Simulation summary

ZrPdZn₁₁ intermetallic (space group C2/m)
functional: DFT (r2SCAN)
plasma frequency: 4.91 eV
rms Fermi velocity: 7.28 ×10⁵ m/s
resistivity times mean free path: 15.8 ×10⁻¹⁶ Ω m²
lowest plasma frequency: 4.35 eV
highest plasma frequency: 5.73 eV
resistivity times mean free path along best axis: 12.3 ×10⁻¹⁶ Ω m²

La₂CeCuS₅ (lanthanum cerium copper sulfide) (space group Cmc2₁)
functional: DFT (r2SCAN)
plasma frequency: 0.91 eV
rms Fermi velocity: 1.41 ×10⁵ m/s
resistivity times mean free path: 190 ×10⁻¹⁶ Ω m²
lowest plasma frequency: 0.68 eV
highest plasma frequency: 1.02 eV
resistivity times mean free path along best axis: 132 ×10⁻¹⁶ Ω m²

AgLa₄NSi (space group Cmcm)
functional: DFT (r2SCAN)
plasma frequency: 0.64 eV
rms Fermi velocity: 2.18 ×10⁵ m/s
resistivity times mean free path: 289 ×10⁻¹⁶ Ω m²
lowest plasma frequency: 0.57 eV
highest plasma frequency: 0.76 eV
resistivity times mean free path along best axis: 239 ×10⁻¹⁶ Ω m²

Ag3Bi4O12 (space group Im-3)
functional: DFT (r2SCAN)
plasma frequency: 1.93 eV
rms Fermi velocity: 3.01 ×10⁵ m/s
resistivity times mean free path: 41.6 ×10⁻¹⁶ Ω m²

LaRuRhB₂ (lanthanum ruthenium rhodium boride) (space group F222)
functional: DFT (r2SCAN)
plasma frequency: 3.17 eV
rms Fermi velocity: 4.90 ×10⁵ m/s
resistivity times mean free path: 24.7 ×10⁻¹⁶ Ω m²
lowest plasma frequency: 2.68 eV
highest plasma frequency: 3.71 eV
resistivity times mean free path along best axis: 18.0 ×10⁻¹⁶ Ω m²

Sc₄Pt intermetallic (space group I4/m)
functional: DFT (r2SCAN)
plasma frequency: 2.51 eV
rms Fermi velocity: 3.16 ×10⁵ m/s
resistivity times mean free path: 26.9 ×10⁻¹⁶ Ω m²
lowest plasma frequency: 1.57 eV
highest plasma frequency: 3.75 eV
resistivity times mean free path along best axis: 13.8 ×10⁻¹⁶ Ω m²

TiNbVZn intermetallic (space group P4mm)
functional: DFT (r2SCAN)
plasma frequency: 3.02 eV
rms Fermi velocity: 2.33 ×10⁵ m/s
resistivity times mean free path: 13.7 ×10⁻¹⁶ Ω m²
lowest plasma frequency: 2.69 eV
highest plasma frequency: 3.17 eV
resistivity times mean free path along best axis: 12.1 ×10⁻¹⁶ Ω m²

Rh₁₃Pt₃ intermetallic (space group Amm2)
functional: DFT (r2SCAN)
plasma frequency: 7.32 eV
rms Fermi velocity: 4.75 ×10⁵ m/s
resistivity times mean free path: 4.76 ×10⁻¹⁶ Ω m²
lowest plasma frequency: 6.83 eV
highest plasma frequency: 7.60 eV
resistivity times mean free path along best axis: 4.47 ×10⁻¹⁶ Ω m²

Ir₄Ag₂B₃ (iridium silver boride) (space group Amm2)
functional: DFT (r2SCAN)
plasma frequency: 5.30 eV
rms Fermi velocity: 6.71 ×10⁵ m/s
resistivity times mean free path: 12.2 ×10⁻¹⁶ Ω m²
lowest plasma frequency: 2.90 eV
highest plasma frequency: 6.31 eV
resistivity times mean free path along best axis: 8.68 ×10⁻¹⁶ Ω m²

LaCu₂GaSi (lanthanum copper gallium silicide) (space group P4/nmm)
functional: DFT (r2SCAN)
plasma frequency: 5.07 eV
rms Fermi velocity: 6.60 ×10⁵ m/s
resistivity times mean free path: 13.8 ×10⁻¹⁶ Ω m²
lowest plasma frequency: 4.45 eV
highest plasma frequency: 5.35 eV
resistivity times mean free path along best axis: 12.4 ×10⁻¹⁶ Ω m²

Ag3SeS (space group P-1)
functional: DFT (r2SCAN)
plasma frequency: 4.42 eV
rms Fermi velocity: 8.82 ×10⁵ m/s
resistivity times mean free path: 22.2 ×10⁻¹⁶ Ω m²
lowest plasma frequency: 0.62 eV
highest plasma frequency: 5.45 eV
resistivity times mean free path along best axis: 14.7 ×10⁻¹⁶ Ω m²

Hf₂TaRh₅ intermetallic (space group Pbam)
functional: DFT (r2SCAN)
plasma frequency: 2.78 eV
rms Fermi velocity: 3.83 ×10⁵ m/s
resistivity times mean free path: 26.7 ×10⁻¹⁶ Ω m²
lowest plasma frequency: 2.47 eV
highest plasma frequency: 3.14 eV
resistivity times mean free path along best axis: 21.7 ×10⁻¹⁶ Ω m²

Cr₃S₄ (chromium sulfide) (space group Fd3̄m)
functional: DFT (r2SCAN)
plasma frequency: 1.90 eV
rms Fermi velocity: 2.83 ×10⁵ m/s
resistivity times mean free path: 42.4 ×10⁻¹⁶ Ω m²
spin polarisation of current: 100 %

TiAuIn intermetallic (space group P6₃/mmc)
functional: DFT (r2SCAN)
plasma frequency: 3.21 eV
rms Fermi velocity: 4.17 ×10⁵ m/s
resistivity times mean free path: 21.0 ×10⁻¹⁶ Ω m²
lowest plasma frequency: 3.18 eV
highest plasma frequency: 3.26 eV
resistivity times mean free path along best axis: 20.3 ×10⁻¹⁶ Ω m²

LaPtCu intermetallic (space group P6₃/mmc)
functional: DFT (r2SCAN)
plasma frequency: 4.17 eV
rms Fermi velocity: 4.99 ×10⁵ m/s
resistivity times mean free path: 16.0 ×10⁻¹⁶ Ω m²
lowest plasma frequency: 3.97 eV
highest plasma frequency: 4.26 eV
resistivity times mean free path along best axis: 15.2 ×10⁻¹⁶ Ω m²

CaLa3Bi2 (space group P-4m2)
functional: r2SCAN+rVV10
plasma frequency: 1.83 eV
rms Fermi velocity: 3.10 ×10⁵ m/s
resistivity times mean free path: 48.0 ×10⁻¹⁶ Ω m²
lowest plasma frequency: 0.36 eV
highest plasma frequency: 2.23 eV
resistivity times mean free path along best axis: 32.5 ×10⁻¹⁶ Ω m²

Co₂Ir intermetallic (space group Cm)
functional: DFT (r2SCAN)
plasma frequency: 4.86 eV
rms Fermi velocity: 3.76 ×10⁵ m/s
resistivity times mean free path: 9.06 ×10⁻¹⁶ Ω m²
lowest plasma frequency: 4.21 eV
highest plasma frequency: 5.58 eV
resistivity times mean free path along best axis: 7.70 ×10⁻¹⁶ Ω m²

Er₅Tl₃ intermetallic (space group I4/mcm)
functional: DFT (r2SCAN)
plasma frequency: 1.30 eV
rms Fermi velocity: 2.20 ×10⁵ m/s
resistivity times mean free path: 72.3 ×10⁻¹⁶ Ω m²
lowest plasma frequency: 1.20 eV
highest plasma frequency: 1.48 eV
resistivity times mean free path along best axis: 56.7 ×10⁻¹⁶ Ω m²

LaYNi₂Ge₂ (lanthanum yttrium nickel germanide) (space group P3̄m1)
functional: DFT (r2SCAN)
plasma frequency: 4.08 eV
rms Fermi velocity: 3.75 ×10⁵ m/s
resistivity times mean free path: 12.8 ×10⁻¹⁶ Ω m²
lowest plasma frequency: 2.96 eV
highest plasma frequency: 4.54 eV
resistivity times mean free path along best axis: 11.6 ×10⁻¹⁶ Ω m²

BPPd₆Sr₂ (space group R3̄m)
functional: DFT (r2SCAN)
plasma frequency: 2.87 eV
rms Fermi velocity: 3.49 ×10⁵ m/s
resistivity times mean free path: 22.7 ×10⁻¹⁶ Ω m²
lowest plasma frequency: 2.67 eV
highest plasma frequency: 3.23 eV
resistivity times mean free path along best axis: 18.0 ×10⁻¹⁶ Ω m²

LaMnFeGe₂ (lanthanum manganese iron germanide) (space group I4̄m2)
functional: DFT (r2SCAN)
plasma frequency: 1.19 eV
rms Fermi velocity: 2.28 ×10⁵ m/s
resistivity times mean free path: 83.6 ×10⁻¹⁶ Ω m²
lowest plasma frequency: 0.95 eV
highest plasma frequency: 1.29 eV
resistivity times mean free path along best axis: 71.9 ×10⁻¹⁶ Ω m²

ScMg₂Pd₅ intermetallic (space group I4/mmm)
functional: DFT (r2SCAN)
plasma frequency: 4.37 eV
rms Fermi velocity: 5.97 ×10⁵ m/s
resistivity times mean free path: 16.2 ×10⁻¹⁶ Ω m²
lowest plasma frequency: 4.15 eV
highest plasma frequency: 4.79 eV
resistivity times mean free path along best axis: 13.8 ×10⁻¹⁶ Ω m²

Co5Ni (space group Amm2)
functional: DFT (r2SCAN)
plasma frequency: 6.65 eV
rms Fermi velocity: 4.90 ×10⁵ m/s
resistivity times mean free path: 7.52 ×10⁻¹⁶ Ω m²
lowest plasma frequency: 6.29 eV
highest plasma frequency: 7.16 eV
resistivity times mean free path along best axis: 6.57 ×10⁻¹⁶ Ω m²

cubic Mn₇O₁₂Sr
functional: r2SCAN+U
plasma frequency: 2.76 eV
rms Fermi velocity: 4.95 ×10⁵ m/s
resistivity times mean free path: 32.1 ×10⁻¹⁶ Ω m²
spin polarisation of current: 100 %